Calculated properties

* Ca2Ag3Sn4 (Fmmm, No. 69): r2SCAN Ca 3d partial density of states at the Fermi level per eV per Ca atom 0.43, Ag 4d partial density of states at the Fermi level per eV per Ag atom 0.046, Sn 5s partial density of states at the Fermi level per eV per Sn atom 0.058, Sn 5p partial density of states at the Fermi level per eV per Sn atom 0.41
* Cu2CrF6 (Pnnm, No. 58): r²SCAN+U Cu 3d partial density of states at the Fermi level per eV per Cu atom 1.57, Cr 3d partial density of states at the Fermi level per eV per Cr atom 0.11, F 2p partial density of states at the Fermi level per eV per F atom 0.073